Formula  Space group  Theory  Theoretical min. direct gap [eV]
CsLaP$_4$O$_{12}$  P2$_1$  HSEsol  7.24